First-principles data

We ran r2SCAN+rVV10 on Cr2Mn2Mg3Se7 (space group C2/m) and found that its magnetic moment per formula unit is 0.00 μB.
When BiZrHf (space group P4/nmm) is calculated with r2SCAN+rVV10, the magnetic moment per formula unit is 0.00 μB.
We ran r2SCAN meta-GGA on Ni5GaTe2 (space group I4/mmm) and found that its magnetic moment per formula unit is 0.00 μB.
When lithium tetrahydroberyllate (space group Pc) is calculated with r2SCAN meta-GGA, the magnetic moment per formula unit is 0.00 μB.
We ran WC on Co5Ti (space group Cmmm) and found that its magnetic moment per formula unit is 5.54 μB.
When arsenic triselenide (space group P21/m) is calculated with r2SCAN+rVV10, the magnetic moment per formula unit is 0.00 μB.
We ran r2SCAN+rVV10 on sodium tellurite (space group P21/c) and found that its magnetic moment per formula unit is 0.00 μB.
We ran GGA-PBE on diyttrium carbide electride and found that its magnetic moment per formula unit is 0.38 μB.
We ran r2SCAN+U+rVV10 on cobalt dititanate (space group Cmcm) and found that its magnetic moment per formula unit is 0.00 μB.
We ran r2SCAN+rVV10 on BaNa4As2Se (space group I4/mcm) and found that its magnetic moment per formula unit is 0.00 μB.
We ran r2SCAN meta-GGA on AgCaSF (space group Ibca) and found that its magnetic moment per formula unit is 0.00 μB.
When BiPd12Mn2Sb (space group I4/mmm) is calculated with r2SCAN meta-GGA (remark: another spin order may be lower), the magnetic moment per formula unit is 9.94 μB.